Within HSE06, monoclinic HgCd$_{2}$Se$_{3}$ (space group Cc, monoclinic) is found to have an energy of formation of -0.62 eV/atom.

tetragonal ZrMo$_{2}$N (space group P4/nmm, tetragonal) was studied in PET-MAD-S 1.6 (machine-learned potential), where its energy of formation equals -0.95 eV/atom.

hexagonal La$_{10}$RuAl$_{3}$ (space group P6$_{3}$/mmc, hexagonal) was studied in r2SCAN, where its energy of formation equals -0.24 eV/atom.

Within r2SCAN+rVV10, monoclinic ScVAsSe$_{2}$ (space group C2/m, monoclinic) is found to have an energy of formation of -1.19 eV/atom.

monoclinic Ag$_{2}$LuBiTe$_{4}$ (space group P2/m, monoclinic) was studied in AM05, where its energy of formation equals -0.42 eV/atom.

trigonal TiZrVS$_{6}$ (space group P3m1, trigonal) was studied in rev-vdW-DF2, where its energy of formation equals -1.35 eV/atom.

TiMo4Cu (space group F-43m) was studied in LDA, where its energy of formation equals 0.41 eV/atom.

monoclinic KInGe$_{2}$O$_{6}$ (space group C2/c, monoclinic) was studied in r2SCAN, where its energy of formation equals -1.91 eV/atom.